r2SCAN+rVV10 gives Br4 In1 Na1 Sr1 (#74) a ΔHf of -1.7 eV atom⁻¹.
DFT (r2SCAN) predicts that Ce2 Cu1 S5 Sc1 (#36) has a ΔHf of -2.0 eV atom⁻¹.
SCAN predicts that Ca1 Ge1 P1 Ru2 (#107) has a ΔHf of -0.8 eV atom⁻¹.
r2SCAN+rVV10 gives Ag1 Br6 Na1 Ti1 (#149) a ΔHf of -1.2 eV atom⁻¹.